## Rh3Ni3Nb2 (Pmmm)
r²SCAN results
formation energy relative to the convex hull: 9 meV per atom
cohesive energy of the solid: 5.82 eV per atom
DOS at EF: 0.50 per eV per atom
bare linear specific-heat coefficient γb: 9.52 mJ/(mol K²)
theoretical density: 10.45 g/cm3

## Ba2Pd4AgSn3 (P-4m2)
r²SCAN results
formation energy relative to the convex hull: 21 meV per atom
cohesive energy of the solid: 3.97 eV per atom
DOS at EF: 0.54 per eV per atom
bare linear specific-heat coefficient γb: 12.7 mJ/(mol K²)
theoretical density: 8.00 g/cm3
spin-orbit-corrected formation energy per atom: -0.653 eV per atom

## Ti2Sc2O7 (C2/m)
r2SCAN, harmonic, at constant volume results
harmonic heat capacity CV at 298 K (r2SCAN): 204 J/(mol K)

## Bi2W3O16Te2 (C2/c)
first-order quasi-harmonic phonons in HSE06 (with r2SCAN's k-mesh correction) results
αL (directional avg., 300 K, HSE06): 8.8 10⁻⁶/K
HSE06 average coefficient of linear thermal expansion between 300 and 1000 K: 9.3 10⁻⁶/K
HSE06 Grüneisen parameter γ at 300 K: 0.49
rate of pressure rise with temperature at constant volume (HSE06, 300 K): 1.08 MPa/K
B_Reuss at 300 K from HSE06: 38.5 GPa
Cp(300 K) from HSE06: 437 J/(mol K)